Computed values

Within DFT (PBE), C40 vanadium disilicide is found to have a magnetic moment of 0.00 μB/formula unit.

Within optB86b-vdW, uvarovite (Ca3Cr2Si3O12) (remark: in its own antiferromagnetic order) is found to have a magnetic moment of 0.00 μB/formula unit.